LiTaO3 (R3m, No. 160) by r2SCAN meta-GGA → 5d-projected electron count per Ta site in the occupied bands 2.4, Ta 5d-band center vs. VBM (occupied states) -3.95 eV, 2p-projected electron count per O site in the occupied bands 5.0, O 2p-band center vs. VBM (occupied states) -2.54 eV
EuBe2P2 (P-3m1, No. 164) by r2SCAN meta-GGA → 5d-projected electron count per Eu site in the occupied bands 1.7, 4f-projected electron count per Eu site in the occupied bands 6.8, europium 4f band centre (filled states only, Fermi level at zero) -0.36 eV, 3p-projected electron count per P site in the occupied bands 3.7, phosphorus 3p band centre (filled states only, Fermi level at zero) -3.63 eV